Simulation summary

1. monoclinic ordered PdSi0.5Ge0.5S3 (Cm, #8): rVV10 volume of the unit cell 432.5 Å³, number of atoms in the cell 20
2. triclinic LiCe2I6 (P-1, #2): r2SCAN+rVV10 unit cell volume (18 atoms) 725.8 Å³
3. monoclinic AgHgAuS2 (C2/c, #15): r2SCAN+rVV10 volume of the conventional unit cell 454.8 Å³, number of formula units Z 4
4. orthorhombic HfTiNi2Si2 (Amm2, #38): r2SCAN unit-cell volume 173.1 Å³, number of formula units Z 2
5. NiAs-type SnCu: PW91 cell volume V 77.29 Å³, number of formula units Z 2
6. triclinic V7SbO20 (P1, #1): r2SCAN+rVV10 unit cell volume (28 atoms) 353.9 Å³
7. BeInF5 (Pnma): r2SCAN+rVV10 cell volume V 364.0 Å³, number of atoms in the cell 28
8. RbSbCl2F2 (P2/c): r2SCAN+rVV10 volume of the conventional unit cell (12 atoms) 289.1 Å³
9. orthorhombic In6PAs5 (C222, #21): PET-MAD-S 1.6 (machine-learned potential) volume of the conventional unit cell (24 atoms) 670.6 Å³
10. orthorhombic La3SnO (Cmmm, #65): r2SCAN+rVV10 unit cell volume 520.4 Å³, number of formula units Z 4, volume per atom 26.02 Å³
11. orthorhombic Ca3Te2Se (Immm, #71): r2SCAN+rVV10 unit cell volume (12 atoms) 358.7 Å³, volume per atom 29.89 Å³
12. NiAs-type NiTe (P63/mmc, #194): PBEsol volume of the conventional unit cell 70.71 Å³, number of formula units Z 2, volume per atom 17.68 Å³
13. monoclinic HfW3C4 (C2/m, #12): r2SCAN cell volume 173.8 Å³, number of atoms in the cell 16
14. orthorhombic InGa6P7 (Imm2, #44): MACE-MPA-0 (machine-learned potential) volume of the unit cell (Z = 2) 607.2 Å³
15. rhombohedral KScO2 (R-3m, #166): LDA cell volume V (hexagonal axes) 155.5 Å³, number of formula units Z 3, volume per atom 12.96 Å³
16. orthorhombic BaPdTe (Cmcm, #63): GAM unit cell volume (Z = 4) 380.5 Å³
17. C14H12N2O4 (P-1): PET-OMAD-S+D3(BJ) (machine-learned potential) cell volume 286.8 Å³, number of formula units Z 1, volume per atom 8.964 Å³
18. trigonal SrMgCu2Ag2 (P-3m1, #164): r2SCAN+SOC unit-cell volume (6 atoms) 123.6 Å³, volume per atom 20.60 Å³
19. trigonal TaTiSiC3 (P3m1, #156): HSE06 unit cell volume 74.50 Å³, number of atoms in the cell 6
20. GeS2-II: GAM unit cell volume 304.1 Å³, number of formula units Z 4
21. monoclinic Al5InN6 (C2/m, #12): PBEsol cell volume V 218.2 Å³, number of formula units Z 2, volume per atom 9.093 Å³
22. tetragonal CaMnAs (P4/nmm, #129): r2SCAN cell volume 125.2 Å³, number of formula units Z 2
23. monoclinic Lu3SbO3 (C2/m, #12): SevenNet-l3i5 (machine-learned potential) unit cell volume (Z = 4) 490.1 Å³
24. monoclinic NiPS (P2/c, #13): r2SCAN cell volume V (24 atoms) 373.4 Å³
25. tetragonal BaTiO3 (P4mm, #99): PBEsol cell volume (5 atoms) 63.76 Å³
26. trigonal AlGa2Sb3 (P3m1, #156): LDA cell volume 167.9 Å³, number of atoms in the cell 6, volume per atom 27.98 Å³
27. rhombohedral Be2SiO4 (R-3, #148): HSEsol volume of the unit cell (hexagonal axes, 126 atoms) 1090 Å³
28. Au2Ga (I4/mmm): LAK unit-cell volume (Z = 2) 111.2 Å³
29. rhombohedral VHfCN (R3m, #160): r2SCAN unit cell volume (hexagonal axes, 12 atoms) 124.9 Å³
30. YPd4Ag (F-43m): r2SCAN+D3(BJ) unit cell volume (24 atoms) 411.7 Å³
31. orthorhombic Ta6VMn5 (Cmmm, #65): r2SCAN unit cell volume 345.4 Å³, number of atoms in the cell 24
32. hexagonal Pd2SnTe (P-6m2, #187): r2SCAN cell volume V (Z = 1) 83.68 Å³, volume per atom 20.92 Å³